Hf3Ge (space group P42/n)
functional: r2SCAN
volume per atom: 20.2 Å³/atom

Ga2ZnMo (space group I4/mmm, no. 139)
functional: r2SCAN
volume per atom: 14.6 Å³/atom

Li3MnVP3O12 (space group P-1, no. 2)
functional: r2SCAN+U
volume per atom: 11.4 Å³/atom

Mg24Dy5 (space group I-43m, no. 217)
functional: r2SCAN
volume per atom: 24.4 Å³/atom